DFT results

BaNb2O6 (C2221) by DFT-r2SCAN → Ba RMS displacement per axis at 0 K 0.040 Å, Nb RMS displacement per axis at 0 K 0.034 Å, O RMS displacement per axis at 0 K 0.058 Å
IrSiS (P21/c, monoclinic), element: Si by r²SCAN, initial state alone → mean Si 2p3/2 core-electron binding energy (CEBE) neglecting final-state effects 98.68 eV, largest initial-state Si 2p3/2 core-level shift between any two sites 0.00 eV
Ce3Ni13B2 (P6/mmm, hexagonal) by DFT-r2SCAN → percentage change in lattice constant a for a volume change of 1% 0.39, Δc/c_0 in percent at a ΔV/V_0 of 1% 0.22
KScO2 (P63/mmc), at 10 GPa by PET-OMat-S (machine-learned potential) → elastic tensor component C44 59.86 GPa, polycrystalline Poisson's ratio ν (Hill average) 0.270, speed of sound (longitudinal, polycrystalline) 8.002 km/s, S-wave velocity of the polycrystalline material 4.494 km/s, θ_D from elastic constants 634.9 K